CoSrN [P42/mmc, tetragonal] by r2SCAN meta-GGA -> density ρ 5.26 g/cm^3, cohesive energy 4.35 eV atom⁻¹, density of states at the Fermi level 0.06 per eV per atom
MgHfS2 [P63/mmc] by r2SCAN meta-GGA -> density ρ 6.42 g/cm^3, decomposition energy (negative if stable) 110 meV atom⁻¹, cohesive energy 5.07 eV atom⁻¹
UPtAs [P63/mmc] by r2SCAN meta-GGA -> density ρ 13.39 g/cm^3, decomposition energy (negative if stable) -12 meV atom⁻¹, cohesive energy 5.68 eV atom⁻¹, density of states at the Fermi level 0.86 per eV per atom
NiEuSi [I41md, tetragonal] by r2SCAN meta-GGA -> density ρ 6.78 g/cm^3, decomposition energy (negative if stable) 91 meV atom⁻¹, cohesive energy 4.39 eV atom⁻¹, density of states at the Fermi level 0.94 per eV per atom
CrFeF6 [Fm-3m, cubic] by r2SCAN+U -> density ρ 3.27 g/cm^3
MoHf2B2 [P4/mbm, tetragonal] by DFT (PBEsol) -> density ρ 12.09 g/cm^3, density of states at the Fermi level 0.48 per eV per atom
B3P3N8 [P-6, hexagonal] by DFT (PBE) -> density ρ 3.33 g/cm^3, decomposition energy (negative if stable) 173 meV atom⁻¹, cohesive energy 5.61 eV atom⁻¹
Zn4CuAs3 [Cm, monoclinic] by r2SCAN+rVV10 -> density ρ 6.18 g/cm^3, decomposition energy (negative if stable) 67 meV atom⁻¹, cohesive energy 2.62 eV atom⁻¹
PNH2F2 [P21/c, monoclinic] by r2SCAN+D4 -> density ρ 2.03 g/cm^3, decomposition energy (negative if stable) 126 meV atom⁻¹
HfFe3B2 [P6/mmm] by DFT (PBE) -> density ρ 9.68 g/cm^3, decomposition energy (negative if stable) 27 meV atom⁻¹, cohesive energy 6.08 eV atom⁻¹, density of states at the Fermi level 0.76 per eV per atom
SrGeP2 [I-42d] by r2SCAN+rVV10 -> density ρ 3.86 g/cm^3, decomposition energy (negative if stable) 65 meV atom⁻¹, cohesive energy 3.96 eV atom⁻¹
HfTl2F6 [Fm-3m, cubic] by r2SCAN+rVV10 -> density ρ 7.32 g/cm^3, cohesive energy 4.98 eV atom⁻¹
Hg4MgLi3 [Im-3m, cubic] by r2SCAN meta-GGA -> density ρ 9.43 g/cm^3, decomposition energy (negative if stable) -2 meV atom⁻¹, cohesive energy 1.38 eV atom⁻¹, density of states at the Fermi level 0.27 per eV per atom
AlMg3Sr2 [R-3m, rhombohedral] by r2SCAN meta-GGA -> density ρ 2.62 g/cm^3, decomposition energy (negative if stable) 30 meV atom⁻¹, cohesive energy 2.18 eV atom⁻¹, density of states at the Fermi level 0.67 per eV per atom
Al2CaSiO6 [P21/c, monoclinic] by r2SCAN meta-GGA -> density ρ 3.44 g/cm^3, decomposition energy (negative if stable) 24 meV atom⁻¹, cohesive energy 6.39 eV atom⁻¹; vs experiment: Al2CaSiO6 (CaTs pyroxene, monoclinic, C2/c): density 3.43 g/cm³
BiOCl [P4/ncc] by r2SCAN meta-GGA -> density ρ 6.56 g/cm^3, decomposition energy (negative if stable) 19 meV atom⁻¹, cohesive energy 3.54 eV atom⁻¹; vs experiment: BiOCl (tetragonal, P4/nmm): density 7.72 g/cm³ (298 K)
In4ZnSeS4 [R3m, rhombohedral] by r2SCAN+rVV10 -> density ρ 4.70 g/cm^3, decomposition energy (negative if stable) 81 meV atom⁻¹, cohesive energy 3.40 eV atom⁻¹
ArBiCl3 [R3m, rhombohedral] by r2SCAN+rVV10 -> density ρ 3.73 g/cm^3, cohesive energy 2.23 eV atom⁻¹
MgAcSi [P63/mmc, hexagonal] by r2SCAN meta-GGA -> density ρ 5.63 g/cm^3, decomposition energy (negative if stable) 41 meV atom⁻¹, cohesive energy 3.78 eV atom⁻¹, density of states at the Fermi level 0.40 per eV per atom
Be20Co2Mo [Fd-3m, cubic] by r2SCAN meta-GGA -> density ρ 3.26 g/cm^3, decomposition energy (negative if stable) 27 meV atom⁻¹, cohesive energy 4.08 eV atom⁻¹, density of states at the Fermi level 0.22 per eV per atom
MoRbO3F [Cm, monoclinic] by DFT-LDA -> density ρ 4.47 g/cm^3
Cs5Co2O6(O3) [P1] by r2SCAN+U -> density ρ 4.26 g/cm^3, decomposition energy (negative if stable) 79 meV atom⁻¹
Fe2CuCaO5 [P21/m, monoclinic] by r2SCAN meta-GGA -> density ρ 5.20 g/cm^3, decomposition energy (negative if stable) 36 meV atom⁻¹, cohesive energy 5.09 eV atom⁻¹
TaK2CsS4 [Cmc21, orthorhombic] by r2SCAN meta-GGA -> density ρ 3.35 g/cm^3, decomposition energy (negative if stable) 28 meV atom⁻¹, cohesive energy 4.25 eV atom⁻¹
Hg3RuSc2 [P4/mmm, tetragonal] by r2SCAN meta-GGA -> density ρ 10.78 g/cm^3, cohesive energy 3.02 eV atom⁻¹, density of states at the Fermi level 0.39 per eV per atom
Tl5Sr [Cmmm, orthorhombic] by DFT (PBEsol) -> density ρ 10.66 g/cm^3, density of states at the Fermi level 0.41 per eV per atom
Mg3POBr [R3m, rhombohedral] by r2SCAN meta-GGA -> density ρ 3.06 g/cm^3, decomposition energy (negative if stable) 255 meV atom⁻¹, cohesive energy 3.62 eV atom⁻¹
Al3Tl4Ge3O12Cl [P-43n, cubic] by r2SCAN meta-GGA -> density ρ 5.05 g/cm^3, decomposition energy (negative if stable) 22 meV atom⁻¹, cohesive energy 4.92 eV atom⁻¹
Ni2CrMoP4 [P-6m2, hexagonal] by r2SCAN meta-GGA -> density ρ 6.23 g/cm^3, decomposition energy (negative if stable) 49 meV atom⁻¹, cohesive energy 4.52 eV atom⁻¹, density of states at the Fermi level 0.33 per eV per atom
KTaO3 [Ima2] by r2SCAN meta-GGA -> density ρ 5.74 g/cm^3, cohesive energy 6.31 eV atom⁻¹; vs experiment: KTaO3 (cubic perovskite, Pm-3m): density 7.012 g/cm³
MnCuKF6 [C2/c, monoclinic] by DFT (PBEsol) -> density ρ 3.28 g/cm^3, density of states at the Fermi level 0.20 per eV per atom
AgBaO3 [Pm-3m, cubic] by r2SCAN meta-GGA -> density ρ 6.94 g/cm^3, cohesive energy 3.90 eV atom⁻¹, density of states at the Fermi level 0.595 per eV per atom